Simulation summary

## Rb2ZnSnBr6 (rubidium zinc tin bromide) [No. 148]
r²SCAN+rVV10 results
theoretical lowest direct bandgap: 2.36 eV
theoretical energy gap including spin-orbit interaction: 1.64 eV

## SrMg30TiO32 (strontium magnesium titanium oxide) [No. 123]
r²SCAN+U results
mean Bader charge on strontium atoms: 1.46 e
mean Bader charge on magnesium atoms: 1.74 e
mean Bader charge on titanium atoms: 1.50 e
mean Bader charge on oxygen atoms: -1.73 e

## Sr-Ag-Zn compound Sr2Ag5Zn4 [No. 69]
r2SCAN results
shear modulus G: 21.7 GPa
Young's modulus (Y): 58.2 GPa
Poisson's ratio ν: 0.34
calculated density: 6.91 g/cc
bulk modulus: 58.9 GPa
universal anisotropy index A^U: 0.40

## hexagonal HoInO3
r²SCAN+rVV10 results
highest AO figure of merit for longitudinal acoustic waves: 0.78 10⁻¹⁵ s³/kg
max. Brillouin FOM (n⁷p²/ρv): 9.0 10⁻⁹ m² s/kg
dn_avg/dP: -1.17 10⁻³ per GPa
maximum stress-optic constant C: 3.57 per TPa